Computed values

| formula | space group | system | theory | remark | result |
|---|---|---|---|---|---|
| WMo3Se8 | P-6m2 | - | HSE06+D3 | - | volume per atom 18.9 Å³/atom |
| TiNb2Sn | P42/mmc | - | DFT (r2SCAN) | - | DOS at E_F with SOC 1.16 per eV per atom |
| As2 S2 Se1 | P21/c | F incorporated on the Se sublattice (F_Se), in the growth that favours it most | r2SCAN+rVV10 with HSE06 band edges | - | E_f(q = +1, E_F = E_VBM) 0.20 eV; E_f(q = 0, E_F = E_VBM) 1.22 eV; E_f(q = -1, E_F = E_VBM) 2.50 eV |
| F8 Sn1 Y2 | C2/m | - | DFT (r2SCAN) | has imaginary modes; without LO-TO splitting | maximum zone-center phonon frequency (no LO-TO splitting) 460 1/cm |
| HgInGaTe4 | I-4 | - | r2SCAN+rVV10 | - | m_e* in the ab plane 0.11 m0; effective mass of electrons along the crystallographic c axis 0.17 m0 |
| As4 Ba2 Ga2 Sr1 | C2/m | - | r2SCAN+rVV10 | - | normalized first moment of the occupied As 4s projected density of states about the VBM -10.22 eV; As 4p orbital occupancy per atom 4.3; normalized first moment of the occupied As 4p projected density of states about the VBM -2.18 eV |
| Cu3Te2 | P-421m | - | DFT (r2SCAN) | - | calculated band gap 0.00 eV |
| Er2Ni12As7 | P-6 | - | DFT (r2SCAN) | - | imaginary part of the interband dielectric function at 3 eV 11; imaginary part of the interband dielectric function at 5 eV 7.7 |
| Ca1 O4 Pd1 Sc1 | C2/c | - | hybrid DFT (HSE06) | - | maximum magnitude of the atomic-sphere moment μ(Pd) 0.51 μ_B; maximum magnitude of the atomic-sphere moment μ(O) 0.13 μ_B |
| LaAl2Ge2 | P-3m1 | - | DFT (r2SCAN) | - | intrinsic resistivity at 300 K 24.0 μΩ-cm |
| crystalline Ti3Ir on amorphous HfO2 with 2 O/nm² between them | - | - | r2SCAN with HSE06 band edges | a learned potential made the glass; doubtful | Schottky barrier height for holes 4.302 eV |
| Be1 Cd4 Te5 | R3m | +1% uniaxial strain along [0001] | DFT (r2SCAN) | - | average strain perpendicular to the loading direction -0.310 % |